First-principles data

formula & space group & system & method & result \\
\hline
TlBi2Cl7 & P-1 & - & r²SCAN+rVV10 & m$_e$* (20° from [1$\bar{1}$$\bar{1}$]) 0.71 m_e; m$_e$* (21° from [110]) 1.6 m_e; m$_e$* (15° from [1$\bar{1}$1]) 4.9 m_e \\
SiSn & P3m1 & - & SevenNet-0 (machine-learned potential) & volume 27.2 A^3/atom \\
tetragonal SrMnSn & P4/nmm & at 300 kelvin & r²SCAN & grain-interior phonon thermal conductivity parallel to a at 100 nm grain size 3.4 W/m·K; intragrain lattice thermal conductivity along b for a grain size of 100 nm 3.4 W/m·K; intragranular κ$_{lat}$ along the c axis (grain size 100 nm) 1.7 W/m·K \\
orthorhombic ordered RbKSe$_{0.5}$S$_{0.5}$ & Pmn2$_1$ & (010) plane strained biaxially by +1%, remaining dimensions unchanged & GGA-PBEsol & frequency of the lowest Γ-point optical mode (negative values denote imaginary frequencies) 42.55 cm-1; one-third of the trace of the high-frequency dielectric tensor 3.701; n$_∞$ (orientational average) 1.924 \\